{"formula": "Ti2VW3", "sg": "P4/mmm", "xc": "PBEsol+DMFT", "Sommerfeld constant [mJ/(mol K²)]": 23.394}
{"formula": "LuOsPO", "sg": "P4/nmm", "xc": "r2SCAN", "ΔE_hull [meV/atom]": 64, "cohesive energy (E_coh) [eV/atom]": 6.66, "total DOS at the Fermi energy [per eV per atom]": 0.18, "γ_bare [mJ/(mol K²)]": 1.76, "mass density [g/cm³]": 11.36, "formation enthalpy with spin-orbit coupling [eV/atom]": -1.977}
{"formula": "CdHfPd2", "sg": "Fm-3m", "xc": "PBEsol+DMFT", "Sommerfeld constant [mJ/(mol K²)]": 5.728}
{"formula": "Sc2GeTe4", "sg": "C2/m", "xc": "r2SCAN+rVV10", "constant-volume heat capacity at 50 K [J/(mol K)]": 81.9, "constant-volume heat capacity at 100 K [J/(mol K)]": 135.1, "constant-volume heat capacity at 200 K [J/(mol K)]": 162.4, "constant-volume heat capacity at 298 K [J/(mol K)]": 168.7, "constant-volume heat capacity at 600 K [J/(mol K)]": 172.9, "constant-volume heat capacity at 1000 K [J/(mol K)]": 174.3}
{"formula": "Sc2PtAl3", "sg": "P63/mmc", "xc": "r2SCAN", "ΔE_hull [meV/atom]": 0.0, "cohesive energy (E_coh) [eV/atom]": 4.98, "total DOS at the Fermi energy [per eV per atom]": 0.62, "γ_bare [mJ/(mol K²)]": 8.70, "mass density [g/cm³]": 5.86, "formation enthalpy with spin-orbit coupling [eV/atom]": -0.891}
{"formula": "Ce2ScB6C3", "sg": "P6/mmm", "xc": "r2SCAN", "ΔE_hull [meV/atom]": 0.0, "cohesive energy (E_coh) [eV/atom]": 6.65, "total DOS at the Fermi energy [per eV per atom]": 0.42, "γ_bare [mJ/(mol K²)]": 11.8, "mass density [g/cm³]": 5.35}
{"formula": "Ru3Zn", "sg": "Imm2", "xc": "PBEsol+DMFT", "Sommerfeld constant [mJ/(mol K²)]": 11.072}
{"formula": "solid Pt3In7", "xc": "r2SCAN", "volume change on formation from the elements [%]": -6.64, "formation enthalpy [kJ/mol]": -517.8, "ΔE vs. competing phases [kJ/mol]": 10.2, "Young's modulus (Y) [GPa]": 134.100, "bulk modulus B [GPa]": 103.5, "shear modulus G [GPa]": 52.2}